Within r2SCAN meta-GGA, LuOPZn in No. 166 (calculated at 600 K) is found to have a cubic anharmonic force as a percentage of the harmonic force at classical thermal displacements of 25, a 100 × τ<sub>4ph</sub>⁻¹/τ<sub>total</sub>⁻¹ for heat-carrying modes of 13 and a wave-like tunneling share of κ<sub>L</sub> in percent of 9.
gallium vanadium oxide (GaVO<sub>3</sub>) in No. 63 (calculated at 300 K) was studied in r2SCAN+U, where its cubic anharmonic force as a percentage of the harmonic force at classical thermal displacements equals 14, its 100 × τ<sub>4ph</sub>⁻¹/τ<sub>total</sub>⁻¹ for heat-carrying modes equals 3 and its wave-like tunneling share of κ<sub>L</sub> in percent equals 2.
Within r2SCAN meta-GGA, InNOZn in No. 26 (calculated at 300 K) is found to have a cubic anharmonic force as a percentage of the harmonic force at classical thermal displacements of 20, a 100 × τ<sub>4ph</sub>⁻¹/τ<sub>total</sub>⁻¹ for heat-carrying modes of 8 and a wave-like tunneling share of κ<sub>L</sub> in percent of 0.00.
rubidium silver niobium sulfide (Rb<sub>2</sub>AgNbS<sub>4</sub>) in No. 70 (calculated at 300 K) was studied in r2SCAN+rVV10, where its cubic anharmonic force as a percentage of the harmonic force at classical thermal displacements equals 20, its 100 × τ<sub>4ph</sub>⁻¹/τ<sub>total</sub>⁻¹ for heat-carrying modes equals 29 and its wave-like tunneling share of κ<sub>L</sub> in percent equals 31.
Within r2SCAN meta-GGA, BNaO<sub>8</sub>S<sub>2</sub> in No. 13 (calculated at 300 K) is found to have a cubic anharmonic force as a percentage of the harmonic force at classical thermal displacements of 13.
Within r2SCAN+U, MnO<sub>6</sub>Sb<sub>2</sub> in No. 162 (calculated at 600 K) is found to have a cubic anharmonic force as a percentage of the harmonic force at classical thermal displacements of 18, a 100 × τ<sub>4ph</sub>⁻¹/τ<sub>total</sub>⁻¹ for heat-carrying modes of 10 and a wave-like tunneling share of κ<sub>L</sub> in percent of 7.
Within r2SCAN+rVV10, GaSbSe<sub>5</sub>Sr<sub>2</sub> in No. 36 (calculated at 600 K) is found to have a cubic anharmonic force as a percentage of the harmonic force at classical thermal displacements of 28, a 100 × τ<sub>4ph</sub>⁻¹/τ<sub>total</sub>⁻¹ for heat-carrying modes of 19 and a wave-like tunneling share of κ<sub>L</sub> in percent of 42.
Within r2SCAN+rVV10, silver aluminum tin selenide (AgAlSnSe<sub>4</sub>) in No. 82 (calculated at 600 K) is found to have a cubic anharmonic force as a percentage of the harmonic force at classical thermal displacements of 27, a 100 × τ<sub>4ph</sub>⁻¹/τ<sub>total</sub>⁻¹ for heat-carrying modes of 29 and a wave-like tunneling share of κ<sub>L</sub> in percent of 12.
Within r2SCAN+U, bismuth iron oxide (BiFeO<sub>3</sub>) in No. 15 (calculated at 300 K) is found to have a cubic anharmonic force as a percentage of the harmonic force at classical thermal displacements of 15, a 100 × τ<sub>4ph</sub>⁻¹/τ<sub>total</sub>⁻¹ for heat-carrying modes of 19 and a wave-like tunneling share of κ<sub>L</sub> in percent of 31.
Within r2SCAN meta-GGA, Hf<sub>2</sub>Ni<sub>2</sub>InBi intermetallic in No. 122 (calculated at 600 K) is found to have a cubic anharmonic force as a percentage of the harmonic force at classical thermal displacements of 18, a 100 × τ<sub>4ph</sub>⁻¹/τ<sub>total</sub>⁻¹ for heat-carrying modes of 7 and a wave-like tunneling share of κ<sub>L</sub> in percent of 5.
Within r2SCAN meta-GGA, Ba4RhSbO8 in Cmmm (at 300 K) is found to have a cubic anharmonic force as a percentage of the harmonic force at classical thermal displacements of 17, a 100 × τ<sub>4ph</sub>⁻¹/τ<sub>total</sub>⁻¹ for heat-carrying modes of 8 and a wave-like tunneling share of κ<sub>L</sub> in percent of 8.
Within r2SCAN+rVV10, barium calcium zinc arsenide (BaCaZnAs<sub>2</sub>) in No. 36 (calculated at 300 K) is found to have a cubic anharmonic force as a percentage of the harmonic force at classical thermal displacements of 19, a 100 × τ<sub>4ph</sub>⁻¹/τ<sub>total</sub>⁻¹ for heat-carrying modes of 6 and a wave-like tunneling share of κ<sub>L</sub> in percent of 5.
barium magnesium titanium nitride (BaMg<sub>3</sub>TiN<sub>4</sub>) in No. 8 (calculated at 300 K) was studied in r2SCAN meta-GGA, where its cubic anharmonic force as a percentage of the harmonic force at classical thermal displacements equals 15, its 100 × τ<sub>4ph</sub>⁻¹/τ<sub>total</sub>⁻¹ for heat-carrying modes equals 4 and its wave-like tunneling share of κ<sub>L</sub> in percent equals 3.
PdZnTeO$_{6}$ in No. 163 (T/K = 300) was studied in r2SCAN meta-GGA, where its cubic anharmonic force as a percentage of the harmonic force at classical thermal displacements equals 13, its 100 × τ<sub>4ph</sub>⁻¹/τ<sub>total</sub>⁻¹ for heat-carrying modes equals 10 and its wave-like tunneling share of κ<sub>L</sub> in percent equals 3.
Within r2SCAN+rVV10, ordered SrTe<sub>0.8</sub>Se<sub>0.2</sub> in No. 139 (calculated at 600 K) is found to have a cubic anharmonic force as a percentage of the harmonic force at classical thermal displacements of 25, a 100 × τ<sub>4ph</sub>⁻¹/τ<sub>total</sub>⁻¹ for heat-carrying modes of 24 and a wave-like tunneling share of κ<sub>L</sub> in percent of 10.
Within r2SCAN meta-GGA, Pd2Sc2O7 in Fd-3m (at 300 K) is found to have a cubic anharmonic force as a percentage of the harmonic force at classical thermal displacements of 12, a 100 × τ<sub>4ph</sub>⁻¹/τ<sub>total</sub>⁻¹ for heat-carrying modes of 6 and a wave-like tunneling share of κ<sub>L</sub> in percent of 5.